First-principles data

According to r²SCAN, the La-Mg-Ga-Sn compound LaMg2GaSn [No. 107] has a colour CIELAB (L*) of 77, a colour CIELAB (a*) of 0.00, a colour CIELAB (b*) of -1 and a colour CIELAB (C*) of 1. At the r²SCAN level, the Sr-Mg-Zn compound Sr2Mg6Zn [No. 12] shows a colour CIELAB (L*) of 88, a colour CIELAB (a*) of 1, a colour CIELAB (b*) of 3 and a colour CIELAB (C*) of 3. According to r²SCAN, MgIr2Al2 [P4/mbm] has a colour CIELAB (L*) of 78, a colour CIELAB (a*) of -2, a colour CIELAB (b*) of 1 and a colour CIELAB (C*) of 2. According to r²SCAN, the calcium platinum germanide Ca2PtGe3 [No. 8] has a colour CIELAB (L*) of 78, a colour CIELAB (a*) of -1, a colour CIELAB (b*) of 0.00 and a colour CIELAB (C*) of 1. According to r²SCAN, the Sc-Ti-Zn compound ScTiZn2 [No. 123] has a colour CIELAB (L*) of 76, a colour CIELAB (a*) of 0.00, a colour CIELAB (b*) of 1 and a colour CIELAB (C*) of 1. According to r²SCAN+U, Ba2NiReO6 [Fm-3m] has a colour CIELAB (L*) of 49, a colour CIELAB (a*) of -2, a colour CIELAB (b*) of -5 and a colour CIELAB (C*) of 5. According to r²SCAN, MnCrN2 [I-42d] has a colour CIELAB (L*) of 76, a colour CIELAB (a*) of -3, a colour CIELAB (b*) of 3 and a colour CIELAB (C*) of 4. According to r²SCAN, the Ca-Ta-Rh compound CaTa2Rh3 [No. 123] has a colour CIELAB (L*) of 74, a colour CIELAB (a*) of 2, a colour CIELAB (b*) of 2 and a colour CIELAB (C*) of 3. At the r²SCAN level, the Ta-Pd-Cu compound TaPd6Cu [No. 123] shows a colour CIELAB (L*) of 84, a colour CIELAB (a*) of -3, a colour CIELAB (b*) of -1 and a colour CIELAB (C*) of 3. At the r²SCAN level, the Hf-Ga-Bi compound Hf2GaBi3 [No. 115] shows a colour CIELAB (L*) of 76, a colour CIELAB (a*) of -3, a colour CIELAB (b*) of 0.00 and a colour CIELAB (C*) of 3. At the r²SCAN level, the Mg-Pd-In compound Mg8Pd2In [No. 12] shows a colour CIELAB (L*) of 93, a colour CIELAB (a*) of -1, a colour CIELAB (b*) of 0.00 and a colour CIELAB (C*) of 1. According to r²SCAN, the Sc-Cu-Zn compound Sc5Cu4Zn [No. 123] has a colour CIELAB (L*) of 68, a colour CIELAB (a*) of 5, a colour CIELAB (b*) of 5 and a colour CIELAB (C*) of 7. According to r²SCAN, the Ti-Ag-Zn compound Ti8AgZn3 [No. 123] has a colour CIELAB (L*) of 82, a colour CIELAB (a*) of 0.00, a colour CIELAB (b*) of 4 and a colour CIELAB (C*) of 4. At the r²SCAN level, MnCo2Al3 [P4/mmm] shows a colour CIELAB (L*) of 74, a colour CIELAB (a*) of 0.00, a colour CIELAB (b*) of 4 and a colour CIELAB (C*) of 4. At the r²SCAN+rVV10 level, TaPdSe5 [Cmcm] shows a colour CIELAB (L*) of 74, a colour CIELAB (a*) of -1, a colour CIELAB (b*) of 6 and a colour CIELAB (C*) of 6. At the r²SCAN level, the lithium calcium germanide LiCaGe [No. 62] shows a colour CIELAB (L*) of 61, a colour CIELAB (a*) of 8, a colour CIELAB (b*) of -17 and a colour CIELAB (C*) of 18. According to r²SCAN, the V-Mo compound V2Mo [No. 139] has a colour CIELAB (L*) of 82, a colour CIELAB (a*) of -2, a colour CIELAB (b*) of 2 and a colour CIELAB (C*) of 3. According to r²SCAN, the Mg-Ta-Ni compound MgTaNi2 [No. 123] has a colour CIELAB (L*) of 77, a colour CIELAB (a*) of 6, a colour CIELAB (b*) of 5 and a colour CIELAB (C*) of 8. At the r²SCAN+rVV10 level, ordered In0.75Ga0.25Te [No. 121] shows a colour CIELAB (L*) of 73, a colour CIELAB (a*) of -1, a colour CIELAB (b*) of -6 and a colour CIELAB (C*) of 6. According to r²SCAN, the aluminum tantalum nitride AlTa3N4 [No. 221] has a colour CIELAB (L*) of 97, a colour CIELAB (a*) of -1, a colour CIELAB (b*) of 4 and a colour CIELAB (C*) of 4. According to r²SCAN, the La-Zr-Cu compound LaZr2Cu [No. 99] has a colour CIELAB (L*) of 82, a colour CIELAB (a*) of 2, a colour CIELAB (b*) of 3 and a colour CIELAB (C*) of 4. At the r²SCAN level, the La-Ag-Sn compound La2AgSn3 [No. 69] shows a colour CIELAB (L*) of 76, a colour CIELAB (a*) of 4, a colour CIELAB (b*) of 2 and a colour CIELAB (C*) of 4. At the r²SCAN level, the Ba-Au-In compound Ba2AuIn [No. 123] shows a colour CIELAB (L*) of 78, a colour CIELAB (a*) of -2, a colour CIELAB (b*) of 3 and a colour CIELAB (C*) of 4. At the r²SCAN level, the yttrium tin germanide Y2SnGe2 [No. 127] shows a colour CIELAB (L*) of 78, a colour CIELAB (a*) of 1, a colour CIELAB (b*) of 3 and a colour CIELAB (C*) of 4.